Computed values

compound & space group & theory & net spin moment [μ_B/atom] \\
\hline
MgW4Pt5 & P4/m & PBE & 0.00 \\
ScCrS$_3$ & C2 & r2SCAN & 0.00 \\
LiBiSe$_2$ & P3m1 & HSEsol & 0.00 \\
Nb$_2$PN & P6$_3$/mmc & r2SCAN+rVV10 & 0.00 \\